Simulation summary

compound & symmetry & functional & remark & result \\
\hline
Ca2PCl & C2/c & r²SCAN+rVV10 shifted to the HSE06 gap & - & theoretical energy difference ΔE (absorption onset minus band gap) 0.22 eV; direct optical absorption onset E_onset at 10 μm⁻¹ 2.78 eV; 589 nm absorption coefficient due to k-conserving transitions 0.00 per μm; maximum theoretical PV efficiency for a 0.5-micrometer-thick absorber (direct absorption only) 12.7 % \\
NaTl2PaBr8 & P2/m & r²SCAN+rVV10 shifted to the HSE06 gap & - & theoretical energy difference ΔE (absorption onset minus band gap) 0.26 eV; direct optical absorption onset E_onset at 10 μm⁻¹ 2.76 eV; 589 nm absorption coefficient due to k-conserving transitions 0.22 per μm; maximum theoretical PV efficiency for a 0.5-micrometer-thick absorber (direct absorption only) 16.0 % \\
CaEu3Nb2O9 & P-3m1 & r²SCAN shifted to the HSE06 gap & - & theoretical energy difference ΔE (absorption onset minus band gap) 0.00 eV; direct optical absorption onset E_onset at 10 μm⁻¹ 2.12 eV; 589 nm absorption coefficient due to k-conserving transitions 9.3 per μm; maximum theoretical PV efficiency for a 0.5-micrometer-thick absorber (direct absorption only) 28.3 % \\
K2BaSbH & P4/mmm & r²SCAN+rVV10 shifted to the HSE06 gap & - & theoretical energy difference ΔE (absorption onset minus band gap) 0.12 eV; direct optical absorption onset E_onset at 10 μm⁻¹ 1.92 eV; 589 nm absorption coefficient due to k-conserving transitions 13 per μm; maximum theoretical PV efficiency for a 0.5-micrometer-thick absorber (direct absorption only) 28.5 % \\
K3NaO(NO2)2 & Immm & r²SCAN shifted to the HSE06 gap & - & theoretical energy difference ΔE (absorption onset minus band gap) 0.00 eV; direct optical absorption onset E_onset at 10 μm⁻¹ 5.78 eV; 589 nm absorption coefficient due to k-conserving transitions 1.1 per μm; maximum theoretical PV efficiency for a 0.5-micrometer-thick absorber (direct absorption only) 12.9 % \\
Li3FeO4 & P2/c & r²SCAN+U shifted to the HSE06 gap & - & theoretical energy difference ΔE (absorption onset minus band gap) 0.18 eV; direct optical absorption onset E_onset at 10 μm⁻¹ 2.96 eV; 589 nm absorption coefficient due to k-conserving transitions 0.00 per μm; maximum theoretical PV efficiency for a 0.5-micrometer-thick absorber (direct absorption only) 6.8 % \\
KCuCoCl5 & C2/c & r²SCAN+U+rVV10 shifted to the HSE06 gap & - & theoretical energy difference ΔE (absorption onset minus band gap) 0.04 eV; 589 nm absorption coefficient due to k-conserving transitions 0.00 per μm; maximum theoretical PV efficiency for a 0.5-micrometer-thick absorber (direct absorption only) 16.7 % \\
K3Ho3ZrSe8 & R-3m & r²SCAN+rVV10 shifted to the HSE06 gap & 4f levels left out & theoretical energy difference ΔE (absorption onset minus band gap) 0.18 eV; direct optical absorption onset E_onset at 10 μm⁻¹ 3.03 eV; 589 nm absorption coefficient due to k-conserving transitions 0.00 per μm; maximum theoretical PV efficiency for a 0.5-micrometer-thick absorber (direct absorption only) 14.7 % \\